{"compound": "Ta6W5Ru", "space_group": "No. 71", "method": "r2SCAN", "formation energy relative to the convex hull [meV/atom]": 2, "cohesive energy of the solid [eV atom⁻¹]": 8.01, "DOS(EF) [per eV per atom]": 0.48, "bare electronic specific heat coefficient γ [mJ/(mol K²)]": 13.6, "D_calc [g/cm^3]": 17.55, "formation enthalpy with spin-orbit coupling [eV atom⁻¹]": -0.192}
{"compound": "MoNi6Zn", "space_group": "No. 25", "method": "r2SCAN", "formation energy relative to the convex hull [meV/atom]": 55, "cohesive energy of the solid [eV atom⁻¹]": 4.43, "DOS(EF) [per eV per atom]": 0.74, "bare electronic specific heat coefficient γ [mJ/(mol K²)]": 13.92, "D_calc [g/cm^3]": 9.46}
{"compound": "Rh3As2", "space_group": "No. 115", "method": "r2SCAN", "formation energy relative to the convex hull [meV/atom]": 53, "cohesive energy of the solid [eV atom⁻¹]": 4.89, "DOS(EF) [per eV per atom]": 0.47, "bare electronic specific heat coefficient γ [mJ/(mol K²)]": 5.55, "D_calc [g/cm^3]": 9.86}
{"compound": "Zr3Ga2", "space_group": "No. 127", "method": "r2SCAN", "formation energy relative to the convex hull [meV/atom]": 0.0, "cohesive energy of the solid [eV atom⁻¹]": 5.17, "DOS(EF) [per eV per atom]": 0.66, "bare electronic specific heat coefficient γ [mJ/(mol K²)]": 7.75, "D_calc [g/cm^3]": 6.86}
{"compound": "La3Pd2Cu", "space_group": "No. 123", "method": "r2SCAN", "formation energy relative to the convex hull [meV/atom]": 72, "cohesive energy of the solid [eV atom⁻¹]": 4.53, "DOS(EF) [per eV per atom]": 0.73, "bare electronic specific heat coefficient γ [mJ/(mol K²)]": 10.26, "D_calc [g/cm^3]": 7.81}
{"compound": "TiRhIr6", "space_group": "No. 225", "method": "r2SCAN", "formation energy relative to the convex hull [meV/atom]": 9, "cohesive energy of the solid [eV atom⁻¹]": 7.01, "DOS(EF) [per eV per atom]": 0.67, "bare electronic specific heat coefficient γ [mJ/(mol K²)]": 12.56, "D_calc [g/cm^3]": 19.08, "formation enthalpy with spin-orbit coupling [eV atom⁻¹]": -0.398}
{"compound": "BaAu2Sb2", "space_group": "No. 11", "method": "r2SCAN+rVV10", "formation energy relative to the convex hull [meV/atom]": 0.0, "cohesive energy of the solid [eV atom⁻¹]": 3.76, "DOS(EF) [per eV per atom]": 0.37, "bare electronic specific heat coefficient γ [mJ/(mol K²)]": 4.30, "D_calc [g/cm^3]": 9.80, "formation enthalpy with spin-orbit coupling [eV atom⁻¹]": -0.672}
{"compound": "Zr3Zn3Ga2", "space_group": "No. 63", "method": "r2SCAN", "formation energy relative to the convex hull [meV/atom]": 55, "cohesive energy of the solid [eV atom⁻¹]": 3.87, "DOS(EF) [per eV per atom]": 0.57, "bare electronic specific heat coefficient γ [mJ/(mol K²)]": 10.72, "D_calc [g/cm^3]": 7.17}
{"compound": "Hf5Zr", "space_group": "No. 189", "method": "r2SCAN", "formation energy relative to the convex hull [meV/atom]": 12, "cohesive energy of the solid [eV atom⁻¹]": 6.25, "DOS(EF) [per eV per atom]": 0.65, "bare electronic specific heat coefficient γ [mJ/(mol K²)]": 9.18, "D_calc [g/cm^3]": 12.07, "formation enthalpy with spin-orbit coupling [eV atom⁻¹]": 0.004}
{"compound": "VAg2Au8", "space_group": "P-1", "method": "r2SCAN", "formation energy relative to the convex hull [meV/atom]": 32, "cohesive energy of the solid [eV atom⁻¹]": 3.49, "DOS(EF) [per eV per atom]": 0.33, "bare electronic specific heat coefficient γ [mJ/(mol K²)]": 8.7, "D_calc [g/cm^3]": 16.08, "formation enthalpy with spin-orbit coupling [eV atom⁻¹]": -0.060}
{"compound": "ordered Hf2In0.5Ga0.5N", "space_group": "No. 187", "method": "r2SCAN", "formation energy relative to the convex hull [meV/atom]": 24, "cohesive energy of the solid [eV atom⁻¹]": 6.21, "DOS(EF) [per eV per atom]": 0.26, "bare electronic specific heat coefficient γ [mJ/(mol K²)]": 2.48, "D_calc [g/cm^3]": 11.98, "formation enthalpy with spin-orbit coupling [eV atom⁻¹]": -1.178}
{"compound": "Y6MgPd2", "space_group": "Immm", "method": "r2SCAN", "formation energy relative to the convex hull [meV/atom]": 12, "cohesive energy of the solid [eV atom⁻¹]": 4.29, "DOS(EF) [per eV per atom]": 0.93, "bare electronic specific heat coefficient γ [mJ/(mol K²)]": 19.71, "D_calc [g/cm^3]": 5.21}
{"compound": "Sr2Pt4Ge3Sb", "space_group": "No. 115", "method": "r2SCAN", "formation energy relative to the convex hull [meV/atom]": 31, "cohesive energy of the solid [eV atom⁻¹]": 4.88, "DOS(EF) [per eV per atom]": 0.44, "bare electronic specific heat coefficient γ [mJ/(mol K²)]": 10.4, "D_calc [g/cm^3]": 10.42, "formation enthalpy with spin-orbit coupling [eV atom⁻¹]": -0.805}
{"compound": "La6C2NCl3", "space_group": "C2/m", "method": "r2SCAN", "formation energy relative to the convex hull [meV/atom]": 0.0, "cohesive energy of the solid [eV atom⁻¹]": 5.43, "DOS(EF) [per eV per atom]": 0.41, "bare electronic specific heat coefficient γ [mJ/(mol K²)]": 11.6, "D_calc [g/cm^3]": 5.86}
{"compound": "HfZrBi", "space_group": "No. 62", "method": "r2SCAN", "formation energy relative to the convex hull [meV/atom]": 30, "cohesive energy of the solid [eV atom⁻¹]": 5.08, "DOS(EF) [per eV per atom]": 0.57, "bare electronic specific heat coefficient γ [mJ/(mol K²)]": 4.02, "D_calc [g/cm^3]": 11.27, "formation enthalpy with spin-orbit coupling [eV atom⁻¹]": -0.270}
{"compound": "Ti6ZnAl", "space_group": "P4/mmm", "method": "r2SCAN", "formation energy relative to the convex hull [meV/atom]": 20, "cohesive energy of the solid [eV atom⁻¹]": 4.34, "DOS(EF) [per eV per atom]": 0.87, "bare electronic specific heat coefficient γ [mJ/(mol K²)]": 16.48, "D_calc [g/cm^3]": 4.81}
{"compound": "Y6Ni13Al4", "space_group": "No. 229", "method": "r2SCAN", "formation energy relative to the convex hull [meV/atom]": 9, "cohesive energy of the solid [eV atom⁻¹]": 4.84, "DOS(EF) [per eV per atom]": 0.35, "bare electronic specific heat coefficient γ [mJ/(mol K²)]": 18.9, "D_calc [g/cm^3]": 6.54}
{"compound": "Sr3Mg4Pd4", "space_group": "No. 71", "method": "r2SCAN", "formation energy relative to the convex hull [meV/atom]": 38, "cohesive energy of the solid [eV atom⁻¹]": 3.13, "DOS(EF) [per eV per atom]": 0.40, "bare electronic specific heat coefficient γ [mJ/(mol K²)]": 10.4, "D_calc [g/cm^3]": 5.04}
{"compound": "Cu3Te2Se", "space_group": "No. 44", "method": "r2SCAN", "formation energy relative to the convex hull [meV/atom]": 28, "cohesive energy of the solid [eV atom⁻¹]": 3.23, "DOS(EF) [per eV per atom]": 0.71, "bare electronic specific heat coefficient γ [mJ/(mol K²)]": 10.08, "D_calc [g/cm^3]": 6.27, "formation enthalpy with spin-orbit coupling [eV atom⁻¹]": -0.099}
{"compound": "Mg2RuIrSn4", "space_group": "No. 38", "method": "r2SCAN", "formation energy relative to the convex hull [meV/atom]": 31, "cohesive energy of the solid [eV atom⁻¹]": 4.00, "DOS(EF) [per eV per atom]": 0.33, "bare electronic specific heat coefficient γ [mJ/(mol K²)]": 6.24, "D_calc [g/cm^3]": 8.32, "formation enthalpy with spin-orbit coupling [eV atom⁻¹]": -0.262}
{"compound": "SrNbIr", "space_group": "P4/nmm", "method": "r2SCAN", "formation energy relative to the convex hull [meV/atom]": 14, "cohesive energy of the solid [eV atom⁻¹]": 5.51, "DOS(EF) [per eV per atom]": 0.70, "bare electronic specific heat coefficient γ [mJ/(mol K²)]": 4.92, "D_calc [g/cm^3]": 8.10, "formation enthalpy with spin-orbit coupling [eV atom⁻¹]": -0.398}
{"compound": "TiNbPdZn", "space_group": "No. 99", "method": "r2SCAN", "formation energy relative to the convex hull [meV/atom]": 81, "cohesive energy of the solid [eV atom⁻¹]": 4.48, "DOS(EF) [per eV per atom]": 0.75, "bare electronic specific heat coefficient γ [mJ/(mol K²)]": 7.12, "D_calc [g/cm^3]": 8.21}
{"compound": "Rb3U3NpS8", "space_group": "No. 166", "method": "r2SCAN+rVV10", "formation energy relative to the convex hull [meV/atom]": 8, "cohesive energy of the solid [eV atom⁻¹]": 5.16, "DOS(EF) [per eV per atom]": 0.24, "bare electronic specific heat coefficient γ [mJ/(mol K²)]": 8.4, "D_calc [g/cm^3]": 5.42, "formation enthalpy with spin-orbit coupling [eV atom⁻¹]": -1.780}
{"compound": "Sr2InSn6", "space_group": "No. 71", "method": "r2SCAN", "formation energy relative to the convex hull [meV/atom]": 100, "cohesive energy of the solid [eV atom⁻¹]": 3.15, "DOS(EF) [per eV per atom]": 0.38, "bare electronic specific heat coefficient γ [mJ/(mol K²)]": 8.10, "D_calc [g/cm^3]": 5.88, "formation enthalpy with spin-orbit coupling [eV atom⁻¹]": -0.312}